Computed values

Sr3FeTiO7 in #107
functional: r2SCAN+U
mass per unit volume: 5.21 g/cm3
energy relative to the most stable decomposition products: 5 meV atom⁻¹
N(EF): 0.06 per eV per atom

TiW7 in #123
functional: r2SCAN
mass per unit volume: 17.50 g/cm3
energy relative to the most stable decomposition products: 0 meV atom⁻¹
cohesive energy: 7.62 eV/atom
N(EF): 0.35 per eV per atom

Bi4Sb3Te in R3m
functional: r2SCAN+rVV10
mass per unit volume: 8.60 g/cm3
energy relative to the most stable decomposition products: 56 meV atom⁻¹
cohesive energy: 2.62 eV/atom
N(EF): 0.56 per eV per atom

ordered Mg0.4Zn0.6Se0.6Te0.4 in #160
functional: r2SCAN
mass per unit volume: 4.606 g/cm3
average nearest-neighbor distance: 2.552 angstrom
lattice parameter a: 4.213 angstrom
cell length c: 51.86 angstrom
mean distance between the magnesium site and the 4 closest atoms: 2.619 angstrom

amorphous Sn39Al31Ga30 oxide
functional: r2SCAN+rVV10
remark: a learned potential made the glass
dens.: 5.35 g/cm3

Zn3Ga in #221
functional: r2SCAN
remark: elastically unstable
mass per unit volume: 7.33 g/cm3

BaPb2O in #129
functional: r2SCAN+rVV10
mass per unit volume: 9.14 g/cm3
cohesive energy: 4.13 eV/atom
N(EF): 0.309 per eV per atom

Cu53Ta16Zr16B15 amorphous alloy
functional: r2SCAN
remark: a learned potential made the glass
mass density ρm: 9.545 g/cm3
per-atom formation energy: -0.028 eV/atom

lithium ditungstate in #2
functional: r2SCAN
mass per unit volume: 6.03 g/cm3
energy relative to the most stable decomposition products: -3 meV atom⁻¹
cohesive energy: 5.93 eV/atom

W2Fe3Ge in #194
functional: r2SCAN+rVV10
mass per unit volume: 13.01 g/cm3
energy relative to the most stable decomposition products: 53 meV atom⁻¹
cohesive energy: 5.95 eV/atom
N(EF): 0.47 per eV per atom

YCuSn2 in #63
functional: r2SCAN
mass per unit volume: 7.11 g/cm3
energy relative to the most stable decomposition products: 116 meV atom⁻¹
cohesive energy: 4.03 eV/atom
N(EF): 0.31 per eV per atom

CsK4BaMg8Ga8(NO)F48·2H2O in #1
functional: r2SCAN
mass per unit volume: 3.31 g/cm3
cohesive energy: 4.43 eV/atom

CrZr2AsSe4 in #156
functional: r2SCAN+rVV10
mass per unit volume: 5.61 g/cm3
energy relative to the most stable decomposition products: 28 meV atom⁻¹
cohesive energy: 4.95 eV/atom
N(EF): 0.16 per eV per atom

Ca6SeSTe4 in #12
functional: r2SCAN
mass per unit volume: 4.018 g/cm3
average nearest-neighbor distance: 3.058 angstrom
lattice parameter a: 22.81 angstrom
unit-cell parameter b: 4.374 angstrom
cell length c: 7.572 angstrom
interaxial angle β in the conventional cell: 109.4 °

RaV4O10 in P-1
functional: r2SCAN+U
mass per unit volume: 4.74 g/cm3
energy relative to the most stable decomposition products: 30 meV atom⁻¹

a-ZrO2-PbO-TiO2 (molar ratio 50:25:25)
functional: r2SCAN+rVV10
remark: a learned potential made the glass
dens.: 5.87 g/cm3

full-Heusler Fe2VSi
functional: r2SCAN
mass per unit volume: 7.10 g/cm3
energy relative to the most stable decomposition products: -20 meV atom⁻¹
cohesive energy: 5.03 eV/atom
N(EF): 0.36 per eV per atom

PtPd3Fe4 in #139, alternating spin-up and spin-down (100) planes
functional: PBEsol
mass per unit volume: 11.59 g/cm3
average nearest-neighbor distance: 2.614 angstrom

AuGaSiF6 in #160
functional: r2SCAN
mass per unit volume: 4.66 g/cm3
energy relative to the most stable decomposition products: 285 meV atom⁻¹
cohesive energy: 4.27 eV/atom

IrAsO4 in #15
functional: r2SCAN
mass per unit volume: 7.729 g/cm3
average nearest-neighbor distance: 1.881 angstrom
lattice parameter a: 11.71 angstrom
unit-cell parameter b: 4.689 angstrom
cell length c: 5.263 angstrom
interaxial angle β in the conventional cell: 100.0 °

a-Ge35As33Te32
functional: r2SCAN+rVV10
remark: a learned potential made the glass
dens.: 5.29 g/cm3

Pd2Cd in #12
functional: r2SCAN
mass per unit volume: 11.09 g/cm3
average nearest-neighbor distance: 2.764 angstrom
lattice parameter a: 8.515 angstrom
unit-cell parameter b: 4.186 angstrom
cell length c: 5.589 angstrom
interaxial angle β in the conventional cell: 102.0 °

Tb3V in #62
functional: r2SCAN
mass per unit volume: 7.74 g/cm3
energy relative to the most stable decomposition products: 149 meV atom⁻¹
N(EF): 0.58 per eV per atom

amorphous In63Zn22Hf8Sn7 oxide
functional: r2SCAN+rVV10
remark: a learned potential made the glass
mass density ρm: 6.930 g/cm3
Young's modulus (Y): 114.032 GPa
average cation coordination number: 5.413
average bond length: 2.119 angstrom
per-atom formation energy: -1.932 eV/atom

Co84Y16 amorphous alloy
functional: r2SCAN
remark: a learned potential made the glass
dens.: 7.66 g/cm3

Li2Ga7 in #160
functional: r2SCAN
mass per unit volume: 4.91 g/cm3
energy relative to the most stable decomposition products: -27 meV atom⁻¹
cohesive energy: 2.79 eV/atom

a-Al0.6Hf0.28Si0.12O1.03N0.44
functional: r2SCAN+rVV10
remark: a learned potential made the glass
dens.: 5.28 g/cm3

Y2MgS4 in I-4m2
functional: r2SCAN+rVV10
mass per unit volume: 3.52 g/cm3
energy relative to the most stable decomposition products: 58 meV atom⁻¹
cohesive energy: 5.42 eV/atom
experiment: Y2MgS4 (α, Yb3S4 type, Pnma): density = 3.62 g/cm³ (low-temperature modification, direct density measurement)

Ra2Cu2Cm2Ti2O11 in P4/mmm
functional: r2SCAN+U
mass per unit volume: 8.99 g/cm3
total magnetic moment: 0.00 μB per formula unit
formation energy with SOC: -2.845 eV/atom

ThOS in P4/nmm
functional: r2SCAN
mass per unit volume: 8.68 g/cm3
energy relative to the most stable decomposition products: -103 meV atom⁻¹
cohesive energy: 7.27 eV/atom
experiment: density = 8.78 g/cm³ (tetragonal)

HfMnAl in Cmcm
functional: r2SCAN
mass per unit volume: 8.66 g/cm3
energy relative to the most stable decomposition products: -19 meV atom⁻¹
cohesive energy: 4.80 eV/atom
N(EF): 0.58 per eV per atom

Sc6Mg3O in #166
functional: r2SCAN
mass per unit volume: 2.79 g/cm3
energy relative to the most stable decomposition products: 82 meV atom⁻¹
cohesive energy: 3.81 eV/atom
N(EF): 0.85 per eV per atom